Calculated properties

With r2SCAN+U, we obtain for FeNa2Cl2F4 (space group C2/m, no. 12) a magnetic moment per atom of 0.00 Bohr magnetons per atom.
Calculations on InTeCl (indium telluride chloride) (space group Pnnm, no. 58) with HSE06+D3 yield a magnetic moment per atom of 0.00 Bohr magnetons per atom.
With r²SCAN, we obtain for sodium calcium lanthanum antimonide (NaCaLaSb2) (space group P3m1, no. 156) a magnetic moment per atom of 0.00 Bohr magnetons per atom.
With r²SCAN, we obtain for sodium ruthenium iridium oxide (NaRuIrO6) (space group P2_1/m, no. 11) a magnetic moment per atom of 0.00 Bohr magnetons per atom.
Calculations on strontium samarium carbide (SrSm3C) (space group Pm-3m, no. 221) with r²SCAN (remark: 4f moments left out; the magnetic order is undecided) yield a magnetic moment per atom of 0.10 Bohr magnetons per atom.
Calculations on BeSrAsH (space group P3m1, no. 156) with HSE yield a magnetic moment per atom of 0.00 Bohr magnetons per atom.
Calculations on LaC2 (lanthanum carbide) (space group Cmcm, no. 63) with r²SCAN yield a magnetic moment per atom of 0.00 Bohr magnetons per atom.
Calculations on thallium uranium oxide (Tl2U2O7) (space group C2/m, no. 12) with r²SCAN yield a magnetic moment per atom of 0.00 Bohr magnetons per atom.
Calculations on silver yttrium telluride (AgYTe2) (space group P3m1, no. 156) with r²SCAN yield a magnetic moment per atom of 0.00 Bohr magnetons per atom.
Calculations on lanthanum ruthenium copper iodide (La2RuCuI) (space group R3m, no. 160) with r²SCAN yield a magnetic moment per atom of 0.00 Bohr magnetons per atom.
Calculations on TiNF (titanium nitride fluoride) (space group Imma, no. 74) with HSE yield a magnetic moment per atom of 0.00 Bohr magnetons per atom.
Calculations on lutetium indium gallium oxide (Lu2InGa3O9) (space group P6_3cm, no. 185) with r²SCAN yield a magnetic moment per atom of 0.00 Bohr magnetons per atom.
With r²SCAN, we obtain for TlMgCl3 (thallium magnesium trichloride) (space group Pnma, no. 62) a magnetic moment per atom of 0.00 Bohr magnetons per atom.
Calculations on FeAsTe (space group P21/c) with r²SCAN yield a magnetic moment per atom of 0.00 Bohr magnetons per atom.
Calculations on Cd2Mg2SeS3 (space group R-3m, no. 166) with r2SCAN+rVV10 yield a magnetic moment per atom of 0.00 Bohr magnetons per atom.
Calculations on cesium arsenide (CsAs) (space group P2_12_12_1, no. 19) with r2SCAN+rVV10 yield a magnetic moment per atom of 0.00 Bohr magnetons per atom.
Calculations on La3SiCl3 (space group Pm-3m) with r2SCAN+rVV10 yield a magnetic moment per atom of 0.00 Bohr magnetons per atom.
Calculations on magnesium titanium silicide (MgTi2Si2) (space group P4/mbm, no. 127) with r²SCAN yield a magnetic moment per atom of 0.00 Bohr magnetons per atom.
With HSEsol, we obtain for TlInS2 (thallium indium sulfide) (space group I4/mcm, no. 140) a magnetic moment per atom of 0.00 Bohr magnetons per atom.
With r²SCAN, we obtain for lithium indium oxide (Li5InO4) (space group Fmmm, no. 69) a magnetic moment per atom of 0.00 Bohr magnetons per atom.
Calculations on Tl3Au4Te3 (space group P21/m) with GGA-PBEsol yield a magnetic moment per atom of 0.00 Bohr magnetons per atom.
With r2SCAN+rVV10, we obtain for cesium bismuth selenide (Cs4Bi5Se10) (space group C2/m, no. 12) a magnetic moment per atom of 0.00 Bohr magnetons per atom.
Calculations on Y8Ge3I8 (space group P-1, no. 2) with r2SCAN+rVV10 yield a magnetic moment per atom of 0.00 Bohr magnetons per atom.
With r²SCAN, we obtain for MnCoIrSi (space group P4/nmm) a magnetic moment per atom of 1.25 Bohr magnetons per atom.